Simulation summary

ZnMgGa2Al2O8 (Imm2, #44) | PBEsol | unit cell volume: 278.4 Å³ | number of formula units Z: 2